First-principles data

crystal & symmetry & case & theory & tensile surface stress averaged over directions [N/m] \\
\hline
Cu3PSe4 & Pmn21 & (100) surface, ending in half a plane of Cu2Se2 over CuPSe2 & r²SCAN & 0.6 \\
TiIrPtAl(001) slab & I$\bar{4}$m2 & a half layer of IrPt termination above TiAl & r²SCAN & 0.3 \\
BaTeS$_3$(011) slab & Pnma & a half layer of Te termination above S & r2SCAN+rVV10 & 0.6 \\
HfTi$_2$Pd$_4$Sb$_4$(101) slab & I$\bar{4}$2m & a half layer of Sb termination above Pd & r²SCAN & 1.2 \\